We ran r2SCAN+rVV10 on RbPuGeSe3 (P21/m) and found that its other spins edge below the valence band top is 0.67 eV and its other spins edge above the conduction band bottom is 0.02 eV.
When Pb5ZnGa6S15 (Ama2) is calculated with r2SCAN shifted to the HSE06 gap, the refractive index at 589 nm (along a) is 2.87, the refractive index at 589 nm (along b) is 2.79 and the refractive index at 589 nm (along c) is 2.80.
When Ca2RuSnN (P4/mmm) is calculated with r²SCAN, the volume is 19.7 Å³ per atom.
We ran optB88-vdW on Li2EuGeS4 (I-42m) and found that its theoretical band gap is 0.00 eV. Experiment gives it a band gap of 2.54 eV (tetragonal).
When HgSn2As2 (R-3m) is calculated with r2SCAN+rVV10, from the Fermi surface, the mean plasma frequency is 5.33 eV.
We ran r²SCAN on TiVGe (P4/nmm) and found that its magnetic moment is 0.00 μB per atom.
When SrZnSbF (P4/nmm) is calculated with r²SCAN (remark: may be too low, without LO-TO splitting), the highest phonon frequency is 316 cm-1.
We ran r2SCAN+rVV10 on YSb3S6 (P21/m) (at 300 K) and found that its lattice thermal conductivity within one 100 nm grain (a) is 0.70 W/(m K), its lattice thermal conductivity within one 100 nm grain (b) is 2.5 W/(m K) and its lattice thermal conductivity within one 100 nm grain (c) is 0.57 W/(m K).
We ran r2SCAN+rVV10 with HSE06 band edges on the point defect Al_Mg in MgCdZn2Se4 (I-42m) (defect formation energy minimized over growth conditions) and found that its formation energy with Fermi level at valence band top (charge +1) is -1.65 eV and its formation energy with Fermi level at valence band top (charge 0) is 0.75 eV.
We ran r2SCAN+U on TaV2MoO6 (R3) and found that its elastic constant (C15) is 10.7 GPa.
We ran HSE on the Pt 4f7/2 XPS peak of PtSeS (P3m1) and found that its binding energy from the valence band top is 72.18 eV.
We ran r2SCAN+rVV10 on C5H7Br2ClN2O (P21/c) and found that its energy above hull is 204 meV/atom, its cohesive energy is 4.28 eV/atom and its density is 2.26 g/cm³.
When cubic ZnTe(110)/orthorhombic BiInO3(010) is calculated with r2SCAN+rVV10, the work of separation is 1.02 J/m², the shortest distance across is 1.94 Å and the interface dipole is 0.321 eV.
We ran r2SCAN+rVV10 on C10H6F4O4 (P21/c) and found that its formation energy is -0.65 eV per atom.
We ran r²SCAN on RbCr3Se3 (P63/m) and found that its hole mass (in the ab plane) is 36 m_e and its hole mass (along c) is 2.4 m_e.
When Pd2HfSn (Pmmn) is calculated with r²SCAN, the quadrupole coupling size (Hf) is 575 MHz, the highest NQR line (Hf) is 122 MHz, the field gradient Vzz (Sn) is -11.2 ×10²¹ V/m² and the field gradient's asymmetry (Sn) is 0.04.
We ran r2SCAN+rVV10 on CsTlHg2Se4 (I222) and found that its mean Bader basin volume (Cs) is 37.1 Å³, its mean Bader basin volume (Tl) is 25.4 Å³, its mean Bader basin volume (Hg) is 28.3 Å³ and its mean Bader basin volume (Se) is 35.6 Å³.
We ran r2SCAN with HSE06 band edges on the point defect N_S in ZnGaAsS (R3m) and found that its transition level above valence band (0/-1) is 0.04 eV and its transition level below conduction band (0/-1) is 1.87 eV.
When C4H12O3P2 (C2/c) is calculated with r2SCAN+rVV10, the energy above hull is 0.0 meV/atom, the cohesive energy is 4.18 eV/atom and the density is 1.49 g/cm³.
When C16H8Ag2F6N2O4 (C2/c) is calculated with r2SCAN+rVV10, the bulk modulus is 18 GPa.
We ran r²SCAN on MgCdS2 (P-4m2) and found that its bulk over shear modulus is 3.17, its longitudinal sound speed is 4.95 km/s, its transverse sound speed is 2.33 km/s, its mean sound speed is 2.63 km/s, its Debye temperature is 271 K and its minimum lattice thermal conductivity is 0.64 W/(m K).
We ran AMSET without the carriers' screening of phonons (r2SCAN's bands fitted to HSE06's, with spin-orbit coupling) on LaAsSe (Pnma) (temperature: 600, bands: hse06, carriers: electrons, doping: 19) and found that its Seebeck coefficient with 10¹⁹ electrons per cm³ at 600 K by AMSET is -352 μV/K, its peak power factor with electrons at 600 K by AMSET is 22.2 μW/(cm K²), its peak power factor with electrons at 600 K by AMSET along the best axis is 53.6 μW/(cm K²), its ratio of the best axis's peak power factor with electrons at 600 K by AMSET to the worst axis's at that doping is 19.0 and its peak figure of merit with electrons at 600 K for an assumed lattice is 0.81.
We ran r²SCAN on Na2PdAuIn4 (Amm2) and found that its states at the Fermi level per eV per atom of its element (Pd 4d) is 0.19, its states at the Fermi level per eV per atom of its element (Au 5d) is 0.071, its states at the Fermi level per eV per atom of its element (In 5s) is 0.079 and its states at the Fermi level per eV per atom of its element (In 5p) is 0.51.
We ran GGA-PBEsol on the point defect Pb_Nb in NbPdSi (Pnma) (with 25% lead) and found that its density of states within about 0.4 eV of the Fermi level is 0.551 states/eV per atom.